- NaCl-type YP, holes: r2SCAN with spin–orbit coupling (remark: The undoped crystal's own electrons and holes change the coefficient by 10 μV/K or more up to 10²⁰ per cm³ at 300 K, up to 10²⁰ at 600 K and up to 10²¹ at 900 K, and the second set's often at heavier doping and lower temperature too. Those values, of which some even have their sign reversed, hang on the overlap, and on giving electrons and holes the same relaxation time. r2SCAN can close a real gap. HSE06 gives these bands no gap) maximum PF/τ at 300 K 2.6 ×10¹⁰ W/(m K² s), maximum PF/τ at 600 K 8.0 ×10¹⁰ W/(m K² s), maximum PF/τ at 900 K 14 ×10¹⁰ W/(m K² s)
- Sr2MoO5 in P1, holes: HSE06 with spin–orbit coupling (remark: The holes are so heavy that they may hop rather than move in bands, which the calculation assumes) maximum PF/τ at 300 K 7.7 ×10¹⁰ W/(m K² s), maximum PF/τ at 600 K 7.2 ×10¹⁰ W/(m K² s), maximum PF/τ at 900 K 6.6 ×10¹⁰ W/(m K² s)
- BaYAgTeSe2 in Cmcm, electrons: r2SCAN with spin–orbit coupling maximum PF/τ at 300 K 5.0 ×10¹⁰ W/(m K² s), maximum PF/τ at 600 K 13 ×10¹⁰ W/(m K² s), maximum PF/τ at 900 K 23 ×10¹⁰ W/(m K² s)
- triclinic K₄PbO₄ in P1̄, electrons in the conduction band: r2SCAN with spin–orbit coupling maximum PF/τ at 300 K 3.0 ×10¹⁰ W/(m K² s), maximum PF/τ at 600 K 8.1 ×10¹⁰ W/(m K² s), maximum PF/τ at 900 K 14 ×10¹⁰ W/(m K² s)
- hexagonal SrZnSi in P6₃/mmc, holes: HSE06 with spin–orbit coupling maximum PF/τ at 300 K 2.4 ×10¹⁰ W/(m K² s), maximum PF/τ at 600 K 7.3 ×10¹⁰ W/(m K² s), maximum PF/τ at 900 K 16 ×10¹⁰ W/(m K² s)
- monoclinic Ag₂Ga₂Se₃S in C2, holes: HSE06 with spin–orbit coupling maximum PF/τ at 300 K with a Seebeck coefficient of at least 100 μV/K in magnitude 6.9 ×10¹⁰ W/(m K² s)
- orthorhombic K₂NaGaP₂ in Ibam, holes: r2SCAN with spin–orbit coupling maximum PF/τ at 300 K 19 ×10¹⁰ W/(m K² s), maximum PF/τ at 600 K 28 ×10¹⁰ W/(m K² s), maximum PF/τ at 900 K 34 ×10¹⁰ W/(m K² s)
- monoclinic Cs₂GeSe₄ in C2/m, electrons in the conduction band: r2SCAN with spin–orbit coupling maximum PF/τ at 300 K 11 ×10¹⁰ W/(m K² s), maximum PF/τ at 600 K 14 ×10¹⁰ W/(m K² s), maximum PF/τ at 900 K 16 ×10¹⁰ W/(m K² s)
- AgBiMo4O14 in I4, holes: r2SCAN with spin–orbit coupling (remark: The holes are so heavy that they may hop rather than move in bands, which the calculation assumes) maximum PF/τ at 300 K 0.56 ×10¹⁰ W/(m K² s), maximum PF/τ at 600 K 0.32 ×10¹⁰ W/(m K² s), maximum PF/τ at 900 K 0.30 ×10¹⁰ W/(m K² s)
- tetragonal BaCa₂Ti₂H₁₄ in I4/mmm, electrons in the conduction band: r2SCAN with spin–orbit coupling maximum PF/τ at 300 K 4.0 ×10¹⁰ W/(m K² s), maximum PF/τ at 600 K 9.6 ×10¹⁰ W/(m K² s), maximum PF/τ at 900 K 14 ×10¹⁰ W/(m K² s)
- rhombohedral AlSnSe in R3̄m, electrons in the conduction band: r2SCAN with spin–orbit coupling (remark: The undoped crystal's own electrons and holes change the coefficient by 10 μV/K or more up to 10²¹ per cm³ at 300 K, up to 10²¹ at 600 K and up to 10²¹ at 900 K, and the second set's often at heavier doping and lower temperature too. Those values, of which some even have their sign reversed, hang on the overlap, and on giving electrons and holes the same relaxation time. r2SCAN can close a real gap. HSE06 gives these bands no gap) maximum PF/τ at 300 K 14 ×10¹⁰ W/(m K² s), maximum PF/τ at 600 K 26 ×10¹⁰ W/(m K² s), maximum PF/τ at 900 K 38 ×10¹⁰ W/(m K² s)
- monoclinic Ag₂Ga₂TeSe₃ in C2, electrons in the conduction band: r2SCAN with spin–orbit coupling maximum PF/τ at 300 K 1.2 ×10¹⁰ W/(m K² s), maximum PF/τ at 600 K 3.3 ×10¹⁰ W/(m K² s), maximum PF/τ at 900 K 5.9 ×10¹⁰ W/(m K² s)
- K2ZnCr4O14·2H2O in P-1, holes: r2SCAN with spin–orbit coupling (remark: The holes are so heavy that they may hop rather than move in bands, which the calculation assumes) maximum PF/τ at 300 K 3.4 ×10¹⁰ W/(m K² s), maximum PF/τ at 600 K 4.5 ×10¹⁰ W/(m K² s), maximum PF/τ at 900 K 4.5 ×10¹⁰ W/(m K² s)
- InGa2F9 in P321, electrons: r2SCAN with spin–orbit coupling maximum PF/τ at 300 K 3.0 ×10¹⁰ W/(m K² s), maximum PF/τ at 600 K 8.3 ×10¹⁰ W/(m K² s), maximum PF/τ at 900 K 15 ×10¹⁰ W/(m K² s)
- Nb2Co2GaSb in I-42d, holes: HSE06 with spin–orbit coupling maximum PF/τ at 300 K 11 ×10¹⁰ W/(m K² s), maximum PF/τ at 600 K 32 ×10¹⁰ W/(m K² s), maximum PF/τ at 900 K 49 ×10¹⁰ W/(m K² s)
- trigonal BaSrAg₂As₂ in P3̄m1, holes: r2SCAN with spin–orbit coupling (remark: The undoped crystal's own electrons and holes change the coefficient by 10 μV/K or more up to 10¹⁸ per cm³ at 600 K and up to 10¹⁹ at 900 K, and the second set's often at heavier doping and lower temperature too. Those values hang on the gap, and on giving electrons and holes the same relaxation time. r2SCAN usually makes a gap too narrow. HSE06 gives these bands a gap of 0.52 eV) maximum PF/τ at 300 K 4.3 ×10¹⁰ W/(m K² s), maximum PF/τ at 600 K 13 ×10¹⁰ W/(m K² s), maximum PF/τ at 900 K 23 ×10¹⁰ W/(m K² s)
- YAP (YAlO₃), holes: r2SCAN with spin–orbit coupling maximum PF/τ at 300 K 18 ×10¹⁰ W/(m K² s), maximum PF/τ at 600 K 30 ×10¹⁰ W/(m K² s), maximum PF/τ at 900 K 32 ×10¹⁰ W/(m K² s)
- orthorhombic TlAlCl₄ in Pnma, electrons in the conduction band: r2SCAN with spin–orbit coupling maximum PF/τ at 300 K 11 ×10¹⁰ W/(m K² s), maximum PF/τ at 600 K 12 ×10¹⁰ W/(m K² s), maximum PF/τ at 900 K 10 ×10¹⁰ W/(m K² s)
- monoclinic Al₇BN₈ in Cm, holes: r2SCAN with spin–orbit coupling maximum PF/τ at 300 K 11 ×10¹⁰ W/(m K² s), maximum PF/τ at 600 K 35 ×10¹⁰ W/(m K² s), maximum PF/τ at 900 K 55 ×10¹⁰ W/(m K² s)
- monoclinic GeSeS in P2₁/c, holes: HSE06 with spin–orbit coupling maximum PF/τ at 300 K 25 ×10¹⁰ W/(m K² s), maximum PF/τ at 600 K 40 ×10¹⁰ W/(m K² s), maximum PF/τ at 900 K 45 ×10¹⁰ W/(m K² s)
- orthorhombic ordered Hg₀.₅Cd₀.₅S in Pna2₁, holes: r2SCAN with spin–orbit coupling (remark: The undoped crystal's own electrons and holes change the coefficient by 10 μV/K or more up to 10¹⁹ per cm³ at 900 K, and the second set's often at heavier doping and lower temperature too. Those values hang on the gap, and on giving electrons and holes the same relaxation time. r2SCAN usually makes a gap too narrow. HSE06 gives these bands a gap of 1.33 eV) maximum PF/τ at 300 K with a Seebeck coefficient of at least 100 μV/K in magnitude 9.7 ×10¹⁰ W/(m K² s)
- monoclinic Sb₂S₃ in P2₁/m, electrons in the conduction band: HSE06 with spin–orbit coupling maximum PF/τ at 300 K 13 ×10¹⁰ W/(m K² s), maximum PF/τ at 600 K 30 ×10¹⁰ W/(m K² s), maximum PF/τ at 900 K 46 ×10¹⁰ W/(m K² s)
- spinel MgGa₂O₄ in Fd3̄m, electrons in the conduction band: r2SCAN with spin–orbit coupling maximum PF/τ at 300 K 2.3 ×10¹⁰ W/(m K² s), maximum PF/τ at 600 K 6.4 ×10¹⁰ W/(m K² s), maximum PF/τ at 900 K 12 ×10¹⁰ W/(m K² s)
- orthorhombic Ag₂CdGeTe₂Se₂ in Fmm2, holes: r2SCAN with spin–orbit coupling (remark: The undoped crystal's own electrons and holes change the coefficient by 10 μV/K or more up to 10¹⁹ per cm³ at 300 K, up to 10²⁰ at 600 K and up to 10²⁰ at 900 K, and the second set's often at heavier doping and lower temperature too. Those values, of which some even have their sign reversed, hang on the gap, and on giving electrons and holes the same relaxation time. r2SCAN usually makes a gap too narrow. HSE06 gives these bands a gap of 0.41 eV) maximum PF/τ at 300 K 16 ×10¹⁰ W/(m K² s), maximum PF/τ at 600 K 36 ×10¹⁰ W/(m K² s), maximum PF/τ at 900 K 49 ×10¹⁰ W/(m K² s)
- monoclinic SiTe₂ in P2₁/c, electrons in the conduction band: HSE06 with spin–orbit coupling maximum PF/τ at 300 K 5.6 ×10¹⁰ W/(m K² s), maximum PF/τ at 600 K 15 ×10¹⁰ W/(m K² s), maximum PF/τ at 900 K 26 ×10¹⁰ W/(m K² s)
- ZnO in R3m, holes: r2SCAN with spin–orbit coupling (remark: The undoped crystal's own electrons and holes change the coefficient by 10 μV/K or more up to 10¹⁸ per cm³ at 900 K, and the second set's often at heavier doping and lower temperature too. Those values hang on the gap, and on giving electrons and holes the same relaxation time. r2SCAN usually makes a gap too narrow. HSE06 gives these bands a gap of 2.47 eV) maximum PF/τ at 300 K 14 ×10¹⁰ W/(m K² s), maximum PF/τ at 600 K 37 ×10¹⁰ W/(m K² s), maximum PF/τ at 900 K 58 ×10¹⁰ W/(m K² s)
- pyrochlore Y₂Ge₂O₇ in Fd3̄m, electrons in the conduction band: r2SCAN with spin–orbit coupling maximum PF/τ at 300 K 2.4 ×10¹⁰ W/(m K² s), maximum PF/τ at 600 K 6.6 ×10¹⁰ W/(m K² s), maximum PF/τ at 900 K 12 ×10¹⁰ W/(m K² s)
- monoclinic CuAlTe₂ in Pm, electrons in the conduction band: HSE06 with spin–orbit coupling maximum PF/τ at 300 K 7.6 ×10¹⁰ W/(m K² s), maximum PF/τ at 600 K 28 ×10¹⁰ W/(m K² s), maximum PF/τ at 900 K 61 ×10¹⁰ W/(m K² s)
- La3BO3N2 in Pnma, holes: HSE06 with spin–orbit coupling maximum PF/τ at 300 K 4.8 ×10¹⁰ W/(m K² s), maximum PF/τ at 600 K 10 ×10¹⁰ W/(m K² s), maximum PF/τ at 900 K 14 ×10¹⁰ W/(m K² s)
- monoclinic BaTi₂O₅ in C2, electrons in the conduction band: HSE06 with spin–orbit coupling maximum PF/τ at 300 K 4.9 ×10¹⁰ W/(m K² s), maximum PF/τ at 600 K 12 ×10¹⁰ W/(m K² s), maximum PF/τ at 900 K 19 ×10¹⁰ W/(m K² s)
- Rb3Sb2Br9 in P-3m1, electrons: HSE06 with spin–orbit coupling maximum PF/τ at 300 K 11 ×10¹⁰ W/(m K² s), maximum PF/τ at 600 K 20 ×10¹⁰ W/(m K² s), maximum PF/τ at 900 K 26 ×10¹⁰ W/(m K² s)
- orthorhombic SrGa₂Te₄ in Cccm, holes: HSE06 with spin–orbit coupling maximum PF/τ at 600 K with a Seebeck coefficient of at least 100 μV/K in magnitude 16 ×10¹⁰ W/(m K² s)